Calculated properties

1. La2(CN2)3 in C2/m: r2SCAN conventional cell volume 330.2 Å³, number of atoms in the cell 22
2. NaMnSi2O6 in C2/c: r2SCAN+U conventional cell volume 425.6 Å³, number of formula units Z 4